DFT results

A (311) slab of AlTa₇N₈ (Fm3̄m, cubic) (top layer half a layer of Ta, then N) was studied in r2SCAN, where its workfunction equals 3.63 eV. The (001) surface of SrNi5P2 (Immm) was studied in r2SCAN, where its workfunction equals 2.49 eV. Within r2SCAN, the (0001) surface of Ba2MgIn6 (P-3m1) (ending in Mg over Ba) is found to have a workfunction of 2.57 eV. Within LDA, a nanosheet of ScGeTe₃ (P2₁/m, monoclinic) (1-layer) is found to have a workfunction of 5.54 eV. Within r2SCAN, the (101) surface of Nd10Au3As8O10 (I4/m) (ending in Au over Nd) is found to have a workfunction of 3.26 eV. Within r2SCAN, the (11-20) surface of NiSn (P63/mmc) (13.7 Å film) is found to have a workfunction of 4.57 eV. Within r2SCAN, a (111) slab of SrBe₁₃ (Fm3̄c, cubic) (top layer half a layer of Be, then 3 Be) is found to have a workfunction of 3.73 eV. Within r2SCAN, a (103) slab of Ba₃Sc₂Cr₂As₂O₅ (I4/mmm, tetragonal) (top layer Ba, then CrO (out of CrO₂) and As) is found to have a workfunction of 2.09 eV. A (110) slab of La₂CoAg (P2₁/m, monoclinic) (d_slab = 10.3 Å) was studied in mBEEF, where its workfunction equals 2.86 eV. Within r2SCAN, a (111) slab of Mn₅GaSe₈ (F4̄3m, cubic) (top layer half a layer of Se, then Ga) is found to have a workfunction of 5.30 eV. Within LDA, the (001) surface of PdNi2Sn4 (C2/m) (5.1 Å film) is found to have a workfunction of 4.42 eV. Within PBEsol, a (010) slab of ScSbTe (Pnma, orthorhombic) (d_slab = 8.1 Å) is found to have a workfunction of 4.54 eV. A (001) slab of CaPt₂Al₂ (I4/mmm, tetragonal) (top layer half a layer of Ca, then Pt) was studied in r2SCAN, where its workfunction equals 2.66 eV. A (021) slab of Sr₄Ca₃Sn₃N₂ (Cmmm, orthorhombic) (top layer Sr, then CaN) was studied in r2SCAN, where its workfunction equals 2.34 eV. Within r2SCAN, a (011) slab of NaSr₂Ga₇ (C222, orthorhombic) is found to have a workfunction of 3.37 eV. A (100) slab of Ti₄ON₃ (Pm3̄m, cubic) (top layer Ti₂N₂, then Ti₂ON) was studied in r2SCAN, where its workfunction equals 2.69 eV. Within r2SCAN, a (101̄2) slab of MnIr₃Ga₂ (P3̄m1, trigonal) is found to have a workfunction of 4.98 eV. Within r2SCAN, a (001) slab of ZrTi₃N (Cmcm, orthorhombic) is found to have a workfunction of 3.68 eV. A (112̄0) slab of Y₃NiZn₃Ge₂ (P6̄2m, hexagonal) (top layer Zn, then 2 Y) was studied in r2SCAN, where its workfunction equals 2.71 eV. The (100) surface of CoPtNi2 (I4/mmm) (9.0 Å film) was studied in r2SCAN, where its workfunction equals 4.89 eV. A (101̄0) slab of Mg₃Y₃CuGe₂ (P6̄2m, hexagonal) (d_slab = 6.2 Å) was studied in PBEsol, where its workfunction equals 3.14 eV. Within PBEsol, a (111) slab of LaErIr₂ (P4/mmm, tetragonal) is found to have a workfunction of 3.08 eV. A (0001) slab of LaTiGe₃ (P6₃/mmc, hexagonal) (top layer half a layer of Ti, then LaGe₃) was studied in r2SCAN, where its workfunction equals 3.14 eV. Within r2SCAN, the (100) surface of BaMg2AuZn (I4mm) (9.0 Å film) is found to have a workfunction of 3.11 eV.